Computed values

| Compound | Symmetry | Case | Method | Result |
|---|---|---|---|---|
| palladium rhodium telluride (Pd2RhTe6) | C2/m, No. 12 | - | r2SCAN+rVV10 | energy above the hull (EAH) 20 meV atom⁻¹; cohesive energy (E_coh) 3.68 eV atom⁻¹; total density of states (TDOS) at EF 0.40 per eV per atom; bare Sommerfeld coefficient 8.46 mJ/(mol K²); mass density 8.13 g cm⁻³; formation energy E_f calculated with spin–orbit coupling (SOC) -0.369 eV atom⁻¹ |
| Zr2N2S | P63/mmc, No. 194 | - | r2SCAN, harmonic, at constant volume | molar heat capacity at constant volume at 298 K (harmonic, r²SCAN) 96.5 J/(mol K) |
| CrAu14Sb | Amm2 | - | r²SCAN | energy above the hull (EAH) 51 meV atom⁻¹; cohesive energy (E_coh) 3.35 eV atom⁻¹; total density of states (TDOS) at EF 0.29 per eV per atom; bare Sommerfeld coefficient 10.9 mJ/(mol K²); mass density 17.05 g cm⁻³; formation energy E_f calculated with spin–orbit coupling (SOC) 0.023 eV atom⁻¹ |
| AgNiAuF6 | P-31c | - | r2SCAN+U | CV,m at 50 K 54.0 J/(mol K); CV,m at 100 K 111.6 J/(mol K); CV,m at 200 K 176.4 J/(mol K); CV,m at 298 K 199.8 J/(mol K); CV,m at 600 K 217.8 J/(mol K); CV,m at 1000 K 222.3 J/(mol K) |
| SrTi3Ag5 | Cmcm | - | PET-MAD, harmonic, on a structure that the potential relaxed and DFT didn't | upper-to-lower edge frequency ratio of the lowest phonon band gap (machine-learning potential, 1 if no gap) 1; zero-point energy from a machine-learned potential 25.3 meV atom⁻¹; harmonic lattice entropy at 298 K from ML force field phonons 354.6 J/(mol K) |
| Zr3Rh2PdZn3 | P-62m | - | r²SCAN | energy above the hull (EAH) 8 meV atom⁻¹; cohesive energy (E_coh) 4.73 eV atom⁻¹; total density of states (TDOS) at EF 0.63 per eV per atom; bare Sommerfeld coefficient 13.32 mJ/(mol K²); mass density 8.54 g cm⁻³ |
| InAlPAs | P2221 | - | PET-OMAD-S (machine-learned potential) | lowest zone-center optical phonon frequency (negative if imaginary) 46.10 cm-1; average linear CTE at 300 K 3.294 ppm/°C; Grüneisen constant γ at 300 K 0.425; Cp at 300 K 89.76 J/(mol K); entropy at 298.15 K 122.96 J/(mol K) |
| thallium manganese indium sulfide (Tl4MnIn3S8) | R-3m, No. 166 | - | r²SCAN | energy above the hull (EAH) 26 meV atom⁻¹; cohesive energy (E_coh) 3.34 eV atom⁻¹; total density of states (TDOS) at EF 0.21 per eV per atom; bare Sommerfeld coefficient 8.0 mJ/(mol K²); mass density 6.52 g cm⁻³; formation energy E_f calculated with spin–orbit coupling (SOC) -0.652 eV atom⁻¹ |
| Ca5FeO6 | C2/m | - | r2SCAN+U | CV,m at 50 K 24 J/(mol K); CV,m at 100 K 101 J/(mol K); CV,m at 200 K 208 J/(mol K); CV,m at 298 K 251 J/(mol K); CV,m at 600 K 286 J/(mol K); CV,m at 1000 K 294 J/(mol K) |
| V3Al | Pm-3n | - | PBEsol+DMFT | electronic specific heat coefficient 32.164 mJ/(mol K²) |
| Ba4RhSe | C2/m | - | r2SCAN+rVV10 | energy above the hull (EAH) 81 meV atom⁻¹; cohesive energy (E_coh) 3.75 eV atom⁻¹; total density of states (TDOS) at EF 0.56 per eV per atom; bare Sommerfeld coefficient 7.86 mJ/(mol K²); mass density 4.42 g cm⁻³ |
| lead manganese osmium oxide (PbMnOsO6) | P-31c, No. 163 | - | r2SCAN+U | energy above the hull (EAH) 17 meV atom⁻¹; total density of states (TDOS) at EF 0.23 per eV per atom; bare Sommerfeld coefficient 4.95 mJ/(mol K²); mass density 7.71 g cm⁻³; formation energy E_f calculated with spin–orbit coupling (SOC) -1.431 eV atom⁻¹ |
| palladium tin germanide (Pd4Sn3Ge) | Pm, No. 6 | - | r²SCAN | energy above the hull (EAH) 13 meV atom⁻¹; cohesive energy (E_coh) 4.23 eV atom⁻¹; total density of states (TDOS) at EF 0.26 per eV per atom; bare Sommerfeld coefficient 4.96 mJ/(mol K²); mass density 9.50 g cm⁻³; formation energy E_f calculated with spin–orbit coupling (SOC) -0.464 eV atom⁻¹ |
| scandium zinc carbide (Sc3ZnC2) | P63/mmc, No. 194 | - | r²SCAN | energy above the hull (EAH) 132 meV atom⁻¹; cohesive energy (E_coh) 5.27 eV atom⁻¹; total density of states (TDOS) at EF 0.58 per eV per atom; bare Sommerfeld coefficient 8.22 mJ/(mol K²); mass density 3.91 g cm⁻³ |
| Co2NiIn3 intermetallic | P4/mmm, No. 123 | - | PBEsol+DMFT | electronic specific heat coefficient 25.296 mJ/(mol K²) |
| Ta4Rh intermetallic | I4/m, No. 87 | -3% equibiaxial strain in (001) | PBEsol+DMFT | electronic specific heat coefficient 8.215 mJ/(mol K²) |
| La2Ni5Pt5 intermetallic | Pmmm, No. 47 | - | r²SCAN | energy above the hull (EAH) 2 meV atom⁻¹; cohesive energy (E_coh) 5.62 eV atom⁻¹; total density of states (TDOS) at EF 0.69 per eV per atom; bare Sommerfeld coefficient 19.6 mJ/(mol K²); mass density 13.1 g cm⁻³; formation energy E_f calculated with spin–orbit coupling (SOC) -0.648 eV atom⁻¹ |
| lanthanum germanide (La5Ge3) | P63/mcm, No. 193 | - | r²SCAN | energy above the hull (EAH) 39 meV atom⁻¹; cohesive energy (E_coh) 4.72 eV atom⁻¹; total density of states (TDOS) at EF 0.68 per eV per atom; bare Sommerfeld coefficient 12.72 mJ/(mol K²); mass density 6.17 g cm⁻³ |
| lithium lanthanum palladium oxide (LiLa2PdO6) | P21/c, No. 14 | - | r²SCAN | energy above the hull (EAH) 22 meV atom⁻¹; cohesive energy (E_coh) 5.44 eV atom⁻¹; total density of states (TDOS) at EF 0.42 per eV per atom; bare Sommerfeld coefficient 9.8 mJ/(mol K²); mass density 6.63 g cm⁻³ |
| indium bismuth telluride (In2BiTe) | P4/mmm, No. 123 | temperature: 300 | self-consistent phonons (a learned potential corrected by r2SCAN, on DFT's structure as the potential relaxed it when warm) | vibrational entropy at 300 K from SCPH with an r2SCAN-corrected machine-learning potential 210.8 J/(mol K); lowest temperature of dynamical stability from SCPH with an r2SCAN-corrected MLIP 0.0 K; σ^A (300 K, SCPH, r2SCAN-corrected MLIP, no zero-point motion) 0.38 |
| Co3Cu3Sn2 | Pm | - | PBEsol+DMFT | electronic specific heat coefficient 18.864 mJ/(mol K²) |
| strontium silver germanide (SrAg3Ge) | I4mm, No. 107 | - | r²SCAN | energy above the hull (EAH) 84 meV atom⁻¹; cohesive energy (E_coh) 3.09 eV atom⁻¹; total density of states (TDOS) at EF 0.41 per eV per atom; bare Sommerfeld coefficient 4.80 mJ/(mol K²); mass density 7.10 g cm⁻³ |
| Zr2AgIn2 | C2/m | - | r²SCAN | energy above the hull (EAH) 123 meV atom⁻¹; cohesive energy (E_coh) 4.03 eV atom⁻¹; total density of states (TDOS) at EF 0.57 per eV per atom; bare Sommerfeld coefficient 6.75 mJ/(mol K²); mass density 8.12 g cm⁻³ |
| V4FeNi15 intermetallic | P4/mmm, No. 123 | - | r²SCAN | energy above the hull (EAH) 55 meV atom⁻¹; cohesive energy (E_coh) 4.81 eV atom⁻¹; total density of states (TDOS) at EF 0.86 per eV per atom; bare Sommerfeld coefficient 40.6 mJ/(mol K²); mass density 8.65 g cm⁻³ |